Simulation summary

Formula & Symmetry & experiment & Theory & Result \\
\hline
Ni$_5$AlSi & No. 123 & - & r2SCAN & shear elastic modulus 82.1 GPa; E 216 GPa; negative ratio of transverse to axial strain 0.32; ρ 7.22 g/cc; K 196 GPa; universal elastic anisotropy index 1.0 \\
TiTaMn$_2$ & No. 225 & - & r2SCAN & shear elastic modulus 85.0 GPa; E 224 GPa; negative ratio of transverse to axial strain 0.32; ρ 10.3 g/cc; K 203 GPa; universal elastic anisotropy index 0.74 \\
Ta$_2$Ga & No. 140 & - & r2SCAN & shear elastic modulus 132 GPa; E 325 GPa; negative ratio of transverse to axial strain 0.23; ρ 14.3 g/cc; K 204 GPa; universal elastic anisotropy index 0.20 \\
CoNi$_5$Zn$_4$ & No. 123 & - & r2SCAN & shear elastic modulus 74.4 GPa; E 196 GPa; negative ratio of transverse to axial strain 0.32; ρ 8.94 g/cc; K 178 GPa; universal elastic anisotropy index 2.0 \\
Sc$_8$Zr & No. 42 & - & r2SCAN & shear elastic modulus 28.3 GPa; E 73.2 GPa; negative ratio of transverse to axial strain 0.29; ρ 3.36 g/cc; K 58.3 GPa; universal elastic anisotropy index 2.1 \\
CaLaC$_4$ & No. 12 & - & r2SCAN & shear elastic modulus 35.5 GPa; E 92.2 GPa; negative ratio of transverse to axial strain 0.30; ρ 3.81 g/cc; K 72.3 GPa; universal elastic anisotropy index 4.4 \\
Bi$_2$AuSe$_2$ & No. 11 & - & r2SCAN+rVV10 & shear elastic modulus 13.8 GPa; E 37.1 GPa; negative ratio of transverse to axial strain 0.34; ρ 9.21 g/cc; K 36.7 GPa; universal elastic anisotropy index 1.5 \\
CrTaTe4 & C2/m, monoclinic & - & r2SCAN+rVV10 & shear elastic modulus 19.2 GPa; E 47.5 GPa; negative ratio of transverse to axial strain 0.23; ρ 7.42 g/cc; K 26.3 GPa; universal elastic anisotropy index 2.1 \\
YTaCo & P4/nmm & - & r2SCAN & shear elastic modulus 44.8 GPa; E 119 GPa; negative ratio of transverse to axial strain 0.33; ρ 9.19 g/cc; K 114 GPa; universal elastic anisotropy index 0.17 \\
delafossite KCeS$_2$ & - & - & r2SCAN+rVV10 & shear elastic modulus 26.6 GPa; E 66.2 GPa; negative ratio of transverse to axial strain 0.24; ρ 3.62 g/cc; K 42.4 GPa; universal elastic anisotropy index 0.55 \\
NbCoRhPt & No. 47 & - & r2SCAN & shear elastic modulus 131 GPa; E 333 GPa; negative ratio of transverse to axial strain 0.27; ρ 13.1 g/cc; K 245 GPa; universal elastic anisotropy index 0.40 \\
RbAg2SbS4 & P3221 & - & r2SCAN & shear elastic modulus 14 GPa; E 38 GPa \\
MnSnGeO$_6$ & No. 33 & - & r2SCAN+U & shear elastic modulus 121 GPa; E 309 GPa \\
Ta$_2$Ni$_8$Cu$_2$Zn$_5$Al$_3$ & No. 160 & - & r2SCAN & shear elastic modulus 48 GPa \\
MnAl$_4$ & No. 8 & MnAl4 (phase not stated): density = 3.624 g/cm³ (X-ray) & r2SCAN & shear elastic modulus 67.6 GPa; E 163 GPa; negative ratio of transverse to axial strain 0.21; ρ 3.68 g/cc; K 92.4 GPa; universal elastic anisotropy index 0.18 \\
MoPd7 & I4/mmm & - & r2SCAN & shear elastic modulus 76.8 GPa; E 204 GPa; negative ratio of transverse to axial strain 0.33; ρ 11.7 g/cc; K 199 GPa; universal elastic anisotropy index 0.51 \\
SrMg$_6$Si$_2$ & No. 123 & - & r2SCAN & shear elastic modulus 34.6 GPa; E 83.5 GPa; negative ratio of transverse to axial strain 0.21; ρ 2.36 g/cc; K 47.6 GPa; universal elastic anisotropy index 0.04 \\
SmCrTeO$_6$ & No. 163 & - & r2SCAN+U & shear elastic modulus 74.0 GPa; E 192 GPa; negative ratio of transverse to axial strain 0.30; ρ 6.17 g/cc; K 155 GPa; universal elastic anisotropy index 0.63 \\
Ca4Mg3Ga & P4/mmm & - & r2SCAN & shear elastic modulus 17.0 GPa; E 42.8 GPa; negative ratio of transverse to axial strain 0.26; ρ 2.15 g/cc; K 29.5 GPa; universal elastic anisotropy index 3.8 \\
Mn$_3$Fe$_2$Ge$_3$ & No. 193 & - & r2SCAN & shear elastic modulus 48.5 GPa; E 127 GPa; negative ratio of transverse to axial strain 0.31; ρ 7.51 g/cc; K 112 GPa; universal elastic anisotropy index 1.6 \\
FeGa$_2$S$_4$ & No. 82 & - & r2SCAN & shear elastic modulus 22.0 GPa; E 57.2 GPa; negative ratio of transverse to axial strain 0.30; ρ 3.62 g/cc; K 47.8 GPa; universal elastic anisotropy index 3.2 \\
Cu2AuF6 & P-1 & - & r2SCAN & shear elastic modulus 7.0 GPa; E 19.5 GPa; negative ratio of transverse to axial strain 0.39; ρ 5.99 g/cc; K 24.4 GPa; universal elastic anisotropy index 16 \\
SmZrF7 & P21/c & - & r2SCAN & shear elastic modulus 31.1 GPa; E 76.2 GPa; negative ratio of transverse to axial strain 0.23; ρ 4.37 g/cc; K 44.8 GPa; universal elastic anisotropy index 2.7 \\
spinel HgCr$_2$O$_4$ & - & density = 7540 kg/m³ (cubic F) & r2SCAN+U & shear elastic modulus 51.7 GPa; E 141 GPa; negative ratio of transverse to axial strain 0.37; ρ 7.44 g/cc; K 180 GPa; universal elastic anisotropy index 0.67 \\